Formula	Space group	Case	Method	Remark	Result
SnGa₂Au₈	C2/m	-	DFT-r2SCAN	-	Au 5d PDOS at E_F (states/eV/Au atom) 0.088; Ga 4s PDOS at E_F (states/eV/Ga atom) 0.13; Ga 4p PDOS at E_F (states/eV/Ga atom) 0.36; Sn 5s PDOS at E_F (states/eV/Sn atom) 0.12; Sn 5p PDOS at E_F (states/eV/Sn atom) 0.41
PbCa₃F₂	Cmcm	-	DFT-r2SCAN	-	G 27.3 GPa; Young's modulus 67.8 GPa; ν 0.24; theoretical density 4.37 g cm⁻³; bulk modulus (K) 43.0 GPa; universal anisotropic index 0.25
Li₂CN₂	I4/mmm	missing N atom	DFT-HSE06	-	donor level (+1/0) above E_v 3.86 eV; donor level (+1/0) below E_c 1.03 eV; acceptor level (0/-1) above E_v 4.85 eV; acceptor level (0/-1) below E_c 0.04 eV
CuIn₀.₅Ga₀.₅Se₂	I4̄2d	substitutionally disordered alloy	DFT-HSE06	-	theoretical fundamental gap including spin–orbit effects 0.98 eV; theoretical band gap bowing parameter 0.12 eV
NbFr₃F₇	Cm	-	DFT-r2SCAN	-	minimum niobium–fluorine bond distance d_min 2.03 Å; minimum francium–fluorine bond distance d_min 2.96 Å
PtCu₂Y₂Sr₂BaO₁₀	Cm	-	r2SCAN+U	-	G 52 GPa; Young's modulus 135 GPa
SnCdAg₂Te₂Se₂	Fmm2	n-type carriers	HSE06 + spin-orbit coupling	-	S (600 K, doping 1e+18 cm⁻³) -256 uV/K; S (600 K, doping 1e+19 cm⁻³) -122 uV/K; S (600 K, doping 1e+20 cm⁻³) -74 uV/K
Tl₂NaKBr₈	I4̄	-	r2SCAN+rVV10 shifted to the HSE06 gap	-	theoretical onset energy in excess of the band gap E_g 0.03 eV; absorption threshold for vertical transitions at α = 10 μm⁻¹ 3.20 eV; direct-transition absorption coefficient α(589 nm) 0.00 per μm; limiting efficiency of a 0.5-micrometre-thick solar cell based on the direct absorption spectrum 11.2 %
HgCd₄Te₅	Imm2	-	PET-MAD-S 1.6 (machine-learned potential)	-	minimum optical phonon frequency ω_min at the Γ point (imaginary modes negative) 12.60 1/cm; average κ_L at room temperature 1.555 W/(m K); lattice thermal conductivity (κ_xx + κ_yy + κ_zz)/3 at room temperature with one isotope per element 1.562 W/(m K)
KCuSe	P63/mmc	-	DFT-r2SCAN	-	pressure derivative of the band gap 85.4 meV/GPa; theoretical band-gap deformation potential dE_g/d ln V -3.09 eV; theoretical V(∂E_g^dir/∂V) -3.09 eV; bulk modulus (K) 36.2 GPa
Ti₅ScC₆	C2/m	-	DFT-r2SCAN	-	V_zz(Sc) 0.11 ×10²¹ V/m²; asymmetry parameter of the electric field gradient at Sc 0.21; modulus of the scandium nuclear quadrupole coupling e²Qq/h 0.576 MHz; highest pure quadrupole resonance frequency of scandium 0.123 MHz
Li₄CaB₂O₆	Pnnm	missing O atom, site 4g at 0.07 0.65 0	r2SCAN with HSE06 band edges	further charges may be stable	zero-phonon line for hole capture in charge state 0 3.37 eV; Franck–Condon relaxation energy on hole trapping by the 0 charge state 1.47 eV; ⟨ħω⟩ (h⁺ capture, initial q = 0) 97 meV; Huang–Rhys factor (lower bound) for hole capture in the 0 charge state 15.1; classical hole capture barrier (q = 0) 0.61 eV; emission peak energy for radiative hole capture in charge state 0 1.90 eV
Ti4Fe3RuAl8	P-43m	-	SCAN	-	effective mass of electrons 3.72 mₑ
PtPd₂Ca₃	Cmmm	-	DFT-r2SCAN	-	absorption cross section per particle volume (C_abs/V) for a small sphere immersed in water, 400 to 700 nm 35 μm²/μm³; absorption cross section per particle volume (C_abs/V) for a small sphere immersed in water, 700 to 1350 nm 3.7 μm²/μm³
In4AsP3	Amm2	(001) surface, ending in half a plane of In over AsP, from the bulk band edges	DFT-HSE06	-	surface electron affinity 3.9 eV
FeB-type HfSi	Pnma	neutral Si vacancy, Si-rich	DFT-r2SCAN	-	defect formation energy without geometry optimisation 2.81 eV
Ru₂Sb₃As	Pm	-	DFT-r2SCAN	-	4s orbital population per As atom (occupied states) 1.7; normalized first moment of the occupied As 4s projected density of states about the VBM -11.02 eV; 4p orbital population per As atom (occupied states) 3.3; normalized first moment of the occupied As 4p projected density of states about the VBM -3.34 eV
La₆CO₅	C2/m	-	DFT-r2SCAN	-	G 65.1 GPa; Young's modulus 167 GPa; ν 0.28; theoretical density 7.23 g cm⁻³; bulk modulus (K) 126 GPa; universal anisotropic index 0.28
NiNaIO₆	P312	-	DFT-r2SCAN	signs depend on the cell's orientation	second-order nonlinear coefficient d22 14.6 pm/V
ZnCa₂Si₂O₇	P4̄2₁m	(101) face, terminated by O (out of 3 O) over Ca, 2 O (out of 3 O) and Si	DFT-r2SCAN	-	energy of occupied surface states above the valence band maximum 0.52 eV; half the trace of the surface stress tensor (tensile positive) 0.6 N/m
m-ZrO₂	-	Hf replacing Zr neighboring C replacing O	DFT-HSE06	C_O–Hf_Zr(+6) may not be converged; C_O(+6) may not be converged	binding energy for C_O[+6] + Hf_Zr[0] → (C_O-Hf_Zr)[+6] (positive = bound) 0.04 eV
Sc6In2O	Fm-3m	-	DFT-r2SCAN	-	electron population outside the atomic regions per formula unit 0.44
TiRhSr₂O₆	C2/m	-	DFT-r2SCAN	-	mean Sr Bader volume 15.4 Å^3; mean Rh Bader volume 10.3 Å^3; mean Ti Bader volume 6.7 Å^3; mean O Bader volume 11.9 Å^3
YPSe₃	P2₁/c	-	r2SCAN+rVV10	-	theoretical density 4.81 g cm⁻³; E_compound − E_competing phases 61 meV per atom; E_coh per atom 4.29 eV/atom